Simulation summary

| compound | space group | method | result |
|---|---|---|---|
| PbCd₃Se₃Te | Pmm2, No. 25 | r2SCAN+rVV10 | volume of the unit cell (8 atoms) 259.6 Å³ |
| BeAg2SiS4 | I-42m | MACE-MPA-0 (machine-learned potential) | unit cell volume (16 atoms) 312.1 Å³ |
| AlSbO₃S | P1̄, No. 2 | r2SCAN+rVV10 | cell volume 1176 Å³; number of atoms in the cell 72 |
| TaNb2 | Cmmm | r2SCAN+SOC | cell volume (Z = 4) 216.3 Å³; volume per atom 18.03 Å³ |
| Ba4SrZn5 | P4/mmm | PET-OMAD-S (machine-learned potential) | volume of the unit cell (10 atoms) 310.7 Å³; volume per atom 31.07 Å³ |
| In2Al2SbAs3 | Cm | Hartree-Fock | unit cell volume 447.8 Å³; number of atoms in the cell 16; volume per atom 27.99 Å³ |
| Hf9Ta2NbO3 | P-3m1 | r2SCAN | unit cell volume (Z = 1) 260.4 Å³ |
| Si2SnGe | P-4m2 | PBEsol | unit-cell volume (4 atoms) 96.03 Å³ |
| In₂S (indium(I) sulfide) | R3̄m, No. 166 | r2SCAN+SOC | conventional cell volume (hexagonal axes) 453.4 Å³; number of atoms in the cell 18 |
| CrB-type YGe | - | optB88-vdW | unit cell volume (8 atoms) 186.0 Å³; volume per atom 23.25 Å³ |
| NaVN₂ | P4/nmm, No. 129 | r2SCAN | volume of the unit cell 101.0 Å³; number of formula units Z 2; volume per atom 12.62 Å³ |
| Rb₅Cl₄I | C2/m, No. 12 | PBEsol | unit-cell volume (20 atoms) 746.0 Å³ |
| CsRbS | F4̄3m, No. 216 | PBEsol | cell volume 487.0 Å³; number of atoms in the cell 12; volume per atom 40.59 Å³ |
| LaYAl₂O₆ | P4/mmm, No. 123 | r2SCAN | volume of the conventional unit cell 104.1 Å³; number of formula units Z 1 |
| hcp lithium | - | PBE | cell volume (2 atoms) 40.51 Å³ |
| HfZr2TiN4 | Cmmm | MACE-MPA-0 (machine-learned potential) | conventional cell volume 184.6 Å³; number of formula units Z 2 |
| K₂AuH | Cmcm, No. 63 | r2SCAN+rVV10 | unit cell volume 448.5 Å³; number of formula units Z 4 |
| CdHg4SSeTe3 | Cm | Stillinger-Weber (force field) | unit cell volume 612.5 Å³; number of atoms in the cell 20 |
| MgScTe₂I | I4̄m2, No. 119 | LDA | unit cell volume (Z = 2) 324.8 Å³ |
| Ba₇Ru₂O₁₂ | P2₁2₁2, No. 18 | r2SCAN | volume of the unit cell (Z = 2) 740.0 Å³ |
| LaAlNb2O8 | Cm | PBE | volume of the unit cell 356.6 Å³; number of atoms in the cell 24 |
| Rb₃IrO₄ | Pmn2₁, No. 31 | PBE | cell volume V 355.2 Å³; number of atoms in the cell 16 |
| Ga3AlBAs5 | Cm | r2SCAN | cell volume V 415.4 Å³; number of atoms in the cell 20 |
| Ca₃NSb | Pm3̄m, No. 221 | WC | unit cell volume (5 atoms) 111.3 Å³ |